Ir2AuZn3 in Cmmm by r²SCAN -> E_hull 0.0 meV atom⁻¹, cohesive energy 3.93 eV per atom, DOS at EF 0.18 per eV per atom, band value of the electronic specific heat coefficient 2.58 mJ/(mol K²), ρ_calc 15.29 g/cm^3, ΔEf with SOC -0.234 eV per atom
CuAuGe in I-4m2 by PET-MAD, harmonic, on a structure that the potential relaxed and DFT didn't -> upper-to-lower edge frequency ratio of the lowest phonon band gap (machine-learning potential, 1 if no gap) 1, MLIP zero-point energy E_ZPE 24.6 meV atom⁻¹, harmonic lattice entropy at 298 K from ML force field phonons 121.2 J/(mol K)
AgScTe2 in P-3m1 by r2SCAN+rVV10 -> constant-volume heat capacity (Cv, 50 K) 51.2 J/(mol K), constant-volume heat capacity (Cv, 100 K) 79.6 J/(mol K), constant-volume heat capacity (Cv, 200 K) 93.6 J/(mol K), constant-volume heat capacity (Cv, 298 K) 96.8 J/(mol K), constant-volume heat capacity (Cv, 600 K) 99.2 J/(mol K), constant-volume heat capacity (Cv, 1000 K) 99.6 J/(mol K)
Sn2NbS6 in No. 162 by PBEsol+DMFT -> Sommerfeld coefficient γ 6.264 mJ/(mol K²)
GaNiSm3S7 in No. 173 by r²SCAN -> S_vib(50 K) 38 J/(mol K), S_vib(100 K) 121 J/(mol K), S_vib(200 K) 268 J/(mol K), S_vib(298 K) 372 J/(mol K), S_vib(600 K) 572 J/(mol K), S_vib(1000 K) 722 J/(mol K)
Bi3AgPt4Ba2 in No. 115 by r2SCAN+rVV10 -> E_hull 51 meV atom⁻¹, cohesive energy 4.57 eV per atom, DOS at EF 0.45 per eV per atom, band value of the electronic specific heat coefficient 10.6 mJ/(mol K²), ρ_calc 11.86 g/cm^3, ΔEf with SOC -0.516 eV per atom
Al2Pd8Te in No. 12 by r²SCAN -> E_hull 18 meV atom⁻¹, cohesive energy 4.39 eV per atom, DOS at EF 0.42 per eV per atom, band value of the electronic specific heat coefficient 11.0 mJ/(mol K²), ρ_calc 9.93 g/cm^3, ΔEf with SOC -0.542 eV per atom
RhY6Sb2 in No. 189 by r2SCAN+rVV10 -> E_hull 9 meV atom⁻¹, cohesive energy 5.05 eV per atom, DOS at EF 0.48 per eV per atom, band value of the electronic specific heat coefficient 10.08 mJ/(mol K²), ρ_calc 6.00 g/cm^3, ΔEf with SOC -0.882 eV per atom
YRaLiS3 in No. 63 by r²SCAN -> constant-volume heat capacity (Cv, 50 K) 38.4 J/(mol K), constant-volume heat capacity (Cv, 100 K) 81.6 J/(mol K), constant-volume heat capacity (Cv, 200 K) 121.8 J/(mol K), constant-volume heat capacity (Cv, 298 K) 135.6 J/(mol K), constant-volume heat capacity (Cv, 600 K) 145.8 J/(mol K), constant-volume heat capacity (Cv, 1000 K) 148.2 J/(mol K)
TiPaI6 in No. 162 by r2SCAN+U+rVV10 -> constant-volume heat capacity (Cv, 50 K) 120.8 J/(mol K), constant-volume heat capacity (Cv, 100 K) 168.0 J/(mol K), constant-volume heat capacity (Cv, 200 K) 190.4 J/(mol K), constant-volume heat capacity (Cv, 298 K) 195.2 J/(mol K), constant-volume heat capacity (Cv, 600 K) 198.4 J/(mol K), constant-volume heat capacity (Cv, 1000 K) 199.2 J/(mol K)
BiPd6Te in No. 123 by r²SCAN -> E_hull 83 meV atom⁻¹, cohesive energy 3.83 eV per atom, DOS at EF 0.86 per eV per atom, band value of the electronic specific heat coefficient 16.24 mJ/(mol K²), ρ_calc 11.87 g/cm^3, ΔEf with SOC -0.149 eV per atom
B2 PdCa by PBEsol -> average linear thermal expansion coefficient at 300 K 18.68 ppm/K, thermodynamic Grüneisen parameter γth at 300 K 1.842, heat capacity Cp at 300 K 50.14 J/(mol K), entropy at 298.15 K 83.12 J/(mol K)
cubic calcium fluoride (CaF2) by r²SCAN -> constant-volume heat capacity (Cv, 50 K) 6.9 J/(mol K), constant-volume heat capacity (Cv, 100 K) 28.8 J/(mol K), constant-volume heat capacity (Cv, 200 K) 55.8 J/(mol K), constant-volume heat capacity (Cv, 298 K) 65.1 J/(mol K), constant-volume heat capacity (Cv, 600 K) 72.3 J/(mol K), constant-volume heat capacity (Cv, 1000 K) 73.8 J/(mol K) [experiment: heat capacity = 64.8 J/(mol K) (273 K)]
Sn2ScLa2 in No. 127 by r²SCAN -> E_hull 44 meV atom⁻¹, cohesive energy 4.50 eV per atom, DOS at EF 0.56 per eV per atom, band value of the electronic specific heat coefficient 6.60 mJ/(mol K²), ρ_calc 6.09 g/cm^3, ΔEf with SOC -0.823 eV per atom
IrTiGe in No. 190 by r²SCAN -> E_hull 0.0 meV atom⁻¹, cohesive energy 6.01 eV per atom, DOS at EF 0.42 per eV per atom, band value of the electronic specific heat coefficient 2.97 mJ/(mol K²), ρ_calc 11.2 g/cm^3, ΔEf with SOC -0.779 eV per atom
Ga3Ir4La2Ge in No. 115 by r²SCAN -> E_hull 27 meV atom⁻¹, cohesive energy 5.69 eV per atom, DOS at EF 0.53 per eV per atom, band value of the electronic specific heat coefficient 12.5 mJ/(mol K²), ρ_calc 11.66 g/cm^3, ΔEf with SOC -0.805 eV per atom